Calculations on VCr3S6 (space group R-3, No. 148) with GAM (remark: not the ground state) yield a volume of 18 Å³/atom.
Calculations on Ca2LaZn4 (space group Immm) with r2SCAN yield a computed band gap of 0.0 eV.
Calculations on Li6Sr3Nb2O11 (space group Pmma, No. 51) (at T = 300 K) with r2SCAN yield a frequency below which heat is carried in 100 nm grains (50%) of 68 cm-1 and a frequency below which heat is carried in 100 nm grains (90%) of 197 cm-1.
With r2SCAN+rVV10, we obtain for K3BiCd2O6 (space group C2/m, No. 12) a net magnetic moment of 0.0 μB/atom.
With r2SCAN, we obtain for MgHf3N (space group Cmcm, No. 63) a mean Bader basin volume (Mg) of 6.7 Å³, a mean Bader basin volume (Hf) of 23.3 Å³ and a mean Bader basin volume (N) of 12.2 Å³.
Calculations on Cr2GeVTe6 (space group R3) with r2SCAN+rVV10 yield a volume of 26 Å³/atom.
With r2SCAN+U, we obtain for the (010) surface of BaFe3(PO4)3 (space group Imma) (ending in half a plane of O over half a plane of BaPO2, half a plane of O and FeO2) a tensile surface stress averaged over directions of 1.6 N/m.
Calculations on Zr5CrSb2 (space group I4/mcm, No. 140) with r2SCAN (remark: With all its spins parallel, the crystal lies 79 meV per spin above this order in r2SCAN, which is far less than in the model. So its spins don't follow the model, and none of these values can be relied on) yield a mean spins within spheres (Cr) of 2.85 μB.
Calculations on Ba3ThZr2O9 (space group P-3m1, No. 164) with r2SCAN yield a computed least direct gap with spin-orbit coupling of 3.97 eV.
Calculations on La7IrPt4 (space group Cm, No. 8) with r2SCAN yield a bulk modulus of 58 GPa.
Calculations on SnAs2O7 (space group P6_3/m, No. 176) with r2SCAN yield a volume of 15 Å³/atom.
With PET-OMat-S (machine-learned potential), we obtain for TaNbMn (space group Imma) a lowest optical phonon at the zone centre (negative if imaginary) of 82.85 cm⁻¹.
Calculations on CeRu2B2 (space group Fddd, No. 70) with r2SCAN yield a formation energy of -0.6 eV/atom.
Calculations on ScGaN2 (space group R-3m, No. 166) with PBEsol (remark: without LO-TO splitting) yield a highest zone-center phonon frequency of 639 cm-1.
With r2SCAN+rVV10 shifted to the HSE06 gap, we obtain for C7H11N3O3 (space group P-1, No. 2) an onset of direct absorption at 1 per μm of 2.79 eV, a computed onset above band gap of 0.04 eV, an onset of direct absorption at 10 per μm of 2.83 eV, a direct absorption at 589 nm of 0.00 per μm and an efficiency of an ideal solar cell 0.5 μm thick by direct absorption of 5.1 %.
Calculations on Ag2TeS (space group P1, No. 1) with r2SCAN yield an electrons per atom (filled shells, S 3p) of 4.7 and a band centre from the valence band top (filled shells, S 3p) of -3.50 eV.
Calculations on Cd2ZnTe3 (space group P3m1) (-0.5% biaxial strain in the (0001) plane) with Stillinger-Weber (force field) yield a lowest optical phonon at the zone centre (negative if imaginary) of 43.39 cm⁻¹.
Calculations on WMo4Cr (space group P4/mmm, No. 123) with r2SCAN yield a resistivity times mean free path along worst axis of 9.52 ×10⁻¹⁶ Ω m² and a spin polarisation of current of -32 %.
Calculations on Cs3AcBi2Se6 (space group C2/m, No. 12) with r2SCAN+rVV10 yield a field gradient Vzz (Bi) of -1.97 ×10²¹ V/m², a field gradient's asymmetry (Bi) of 0.13, a quadrupole coupling size (Bi) of 20.1 MHz, a highest NQR line (Bi) of 3.35 MHz, a field gradient Vzz (Ac) of 14.4 ×10²¹ V/m² and a field gradient's asymmetry (Ac) of 0.06.
Calculations on Mg2SnTe4 (space group I-42m, No. 121) with BLYP+D3(BJ) yield a bulk modulus of 28 GPa.
Experiment gives unstrained Ge (diamond, Fd-3m) a refractive index of 4 (300 K). Calculations on 4H-germanium (space group P6_3/mmc, No. 194) (under +4.5% shear between [11-20] and [1-100]) with AM05 (remark: doubtful: the k-mesh, or the interpolation on it, may be too coarse) yield a reflectance at 589 nm of 48.77 % and a refractive index at 589 nm of 4.922.
With r2SCAN+SOC, we obtain for the CaY8 (110) surface (space group I4/mmm, No. 139) (22.6 Å thick film) (remark: doubtful: it includes the strain energy of another functional's geometry) a surface energy of 1.1 J/m2.
With r2SCAN, we obtain for WMnP2 (space group P6_3/mmc, No. 194) a states at the Fermi level of 0.43 per eV per atom.
Calculations on Cd2PtO4 (space group Pbam, No. 55) with r2SCAN yield a r2SCAN gap without the coupling of 1.01 eV.